When the Hf-Co-Sn compound Hf2Co2Sn [P4/mbm] is calculated with r2SCAN meta-GGA, the net moment is 0.00 μB/formula unit.
When CeCo4Ga [P-6m2] is calculated with r2SCAN meta-GGA, the net moment is 4.58 μB/formula unit.